DFT results

At the r2SCAN with HSE06 band edges level, a substitutional nitrogen impurity at the oxygen site in In2Ti2O7 in C2/m, #12 (site 4i at 0.43 0 0.73, in the growth that favours it most) shows an E_f(q = +2, E_F = E_VBM) of -0.59 eV, an E_f(q = 0, E_F = E_VBM) of 2.98 eV and an E_f(q = -1, E_F = E_VBM) of 5.07 eV.
At the r2SCAN with HSE06 band edges level, a substitutional potassium impurity at the barium site in NaBa4Sb3O12 in Im-3m, #229 (in the growth that favours it most) (remark: further charges may be stable) shows an E_f(q = +1, E_F = E_VBM) of 2.33 eV, an E_f(q = 0, E_F = E_VBM) of 1.72 eV and an E_f(q = -1, E_F = E_VBM) of 2.43 eV.
According to r2SCAN with HSE06 band edges, hydrogen at an interstitial site in CaZrSi2O7 in C2, #5 (in the growth that favours it most) (remark: further charges may be stable) has an E_f(q = +1, E_F = E_VBM) of -2.32 eV and an E_f(q = -1, E_F = E_VBM) of 6.79 eV.
At the r2SCAN+rVV10 with HSE06 band edges level, Ag vacancy in AgIn2PSe2 in I-4m2 (in the growth that favours it most) shows an E_f(q = +1, E_F = E_VBM) of 1.50 eV, an E_f(q = 0, E_F = E_VBM) of 0.95 eV and an E_f(q = -1, E_F = E_VBM) of 1.01 eV.
At the r2SCAN with HSE06 band edges level, B on Al's site in PKU-5 (Al4B6O15) (site 3a at 0 0 0, in the growth that favours it most) shows an E_f(q = 0, E_F = E_VBM) of 2.31 eV, an E_f(q = -1, E_F = E_VBM) of 8.22 eV and an E_f(q = -2, E_F = E_VBM) of 14.89 eV.
According to r2SCAN with HSE06 band edges, a vacant oxygen site in Sr5Ga6O14 in P2_1/c, #14 (site 4e at 0.1 0.18 0.84, in the growth that favours it most) (remark: further charges may be stable) has an E_f(q = +2, E_F = E_VBM) of -4.31 eV, an E_f(q = +1, E_F = E_VBM) of -1.01 eV and an E_f(q = 0, E_F = E_VBM) of 1.04 eV.
According to r2SCAN with HSE06 band edges, hydrogen at an interstitial site in Mg2GeSiN4 in Pmn2_1, #31 (in the growth that favours it most) has an E_f(q = +1, E_F = E_VBM) of -0.60 eV and an E_f(q = -1, E_F = E_VBM) of 4.96 eV.
According to r2SCAN with HSE06 band edges, a substitutional antimony impurity at the silicon site in orthorhombic Ru2Si3 (site 8d at 0.13 0.4 0.4, in the growth that favours it most) (remark: further charges may be stable) has an E_f(q = +1, E_F = E_VBM) of 0.55 eV and an E_f(q = 0, E_F = E_VBM) of 1.64 eV.
At the r2SCAN with HSE06 band edges level, a substitutional antimony impurity at the tin site in Ca2SnO4 in Imma, #74 (in the growth that favours it most) (remark: further charges may be stable) shows an E_f(q = +1, E_F = E_VBM) of -2.81 eV and an E_f(q = -1, E_F = E_VBM) of 4.37 eV.
At the r2SCAN with HSE06 band edges level, S on Si's site in Ga2SiS in I-42d (in the growth that favours it most) (remark: further charges may be stable) shows an E_f(q = +2, E_F = E_VBM) of -0.98 eV and an E_f(q = 0, E_F = E_VBM) of 1.93 eV.
According to r2SCAN with HSE06 band edges, the selenium self-interstitial in YCuSe2 in P2/m, #10 (in the growth that favours it most) (remark: further charges may be stable) has an E_f(q = 0, E_F = E_VBM) of 2.49 eV and an E_f(q = -2, E_F = E_VBM) of 5.86 eV.
According to r2SCAN with HSE06 band edges, hydrogen at an interstitial site in NaBaP3O9 in P2_12_12_1, #19 (in the growth that favours it most) has an E_f(q = +1, E_F = E_VBM) of -2.35 eV and an E_f(q = -1, E_F = E_VBM) of 5.60 eV.